Q: What does r2SCAN meta-GGA give for rhombohedral CdFe8Zr3 (R3m, #160)?
A: The ρ_calc is 7.83 g/cm3, the energy relative to competing phases is 39 meV atom⁻¹, the E_coh is 4.74 eV/atom and the DOS at E_F is 0.77 per eV per atom.

Q: What does r2SCAN+rVV10 give for V2OCl2 (P-3m1)?
A: The ρ_calc is 3.98 g/cm3 and the E_coh is 4.95 eV/atom.

Task: estimate the r2SCAN meta-GGA result for orthorhombic Cs2HfLi2Te4 (C222, #21).
Answer: ρ_calc 4.63 g/cm3, energy relative to competing phases -16 meV atom⁻¹ and E_coh 3.46 eV/atom

Task: estimate the r2SCAN meta-GGA result for trigonal CrLiS2 (P-3m1, #164).
Answer: ρ_calc 3.25 g/cm3, energy relative to competing phases -79 meV atom⁻¹ and E_coh 4.04 eV/atom
As measured, it has a density of 3.26 g/cm³ (ordered NiAs type, X-ray density, X-ray diffraction).